DFT results

* Ga3Si2P3 (No. 160): DFT-r2SCAN unit cell volume (hexagonal axes, Z = 3) 485.8 Å³
* Cd6S5Te (No. 146): DFT-r2SCAN unit cell volume (hexagonal axes) 968.3 Å³, number of atoms in the cell 36, volume per atom 26.90 Å³
* anti-ThCr2Si2-type Gd2BiO2: DFT-HSE06 volume of the unit cell 209.2 Å³, number of formula units Z 2
* Ru2Ta2C3 (C2/m): DFT-PBEsol volume of the conventional unit cell (Z = 2) 162.4 Å³
* Ca3PtO4 (No. 12): r²SCAN+rVV10 cell volume 212.8 Å³, number of formula units Z 2
* Mg5ZnSe6 (No. 123): DFT-r2SCAN cell volume V (Z = 1) 242.5 Å³
* cubic RbGeBr3 (No. 221): DFT (LDA) unit-cell volume 155.9 Å³, number of formula units Z 1, volume per atom 31.19 Å³
* CoAg (R-3m): DFT-PBEsol volume of the conventional unit cell (hexagonal axes, Z = 3) 82.11 Å³, volume per atom 13.69 Å³
* BaSrO2 (No. 166): DFT-PBEsol unit cell volume (hexagonal axes) 226.7 Å³, number of formula units Z 3, volume per atom 18.90 Å³
* Sc6N5 (No. 12): DFT-PBEsol volume of the unit cell (22 atoms) 270.2 Å³, volume per atom 12.28 Å³
* TiGa2 (No. 139): DFT-r2SCAN unit-cell volume 95.87 Å³, number of formula units Z 2
* LaYAl2O6 (No. 123): SevenNet-l3i5 (machine-learned potential) cell volume (Z = 1) 106.9 Å³, volume per atom 10.69 Å³